Computed values

| formula | symmetry | functional | remark | result |
|---|---|---|---|---|
| Mn2Hf2ZrS8 | C2, #5 | DFT-PBEsol | - | unit cell volume 525.4 Å³; number of atoms in the cell 26; volume per atom 20.21 Å³ |
| KNa2P | Pmmn, #59 | DFT-r2SCAN | - | unit cell volume (Z = 2) 223.8 Å³ |
| CeCo12B6 | R-3m, #166 | DFT-r2SCAN | - | unit cell volume (hexagonal axes, 57 atoms) 560.3 Å³ |
| NaAg3Te | P-3, #147 | r2SCAN+rVV10 | - | unit cell volume (Z = 2) 239.6 Å³ |
| LaInN2 | Pna21, #33 | HSEsol | - | unit cell volume 285.9 Å³; number of atoms in the cell 16 |
| Li2ZnCdAs2 | P-4m2 | DFT-r2SCAN | - | unit cell volume 113.3 Å³; number of formula units Z 1; volume per atom 18.89 Å³ |
| InSe | I4/mcm, #140 | DFT-PBEsol | - | unit cell volume 423.3 Å³; number of atoms in the cell 16 |
| GaAl4N5 | Imm2, #44 | DFT-PBEsol | doubtful: it relaxed to a cell whose proportions differ from the given one's by over 8% | unit cell volume 213.1 Å³; number of formula units Z 2 |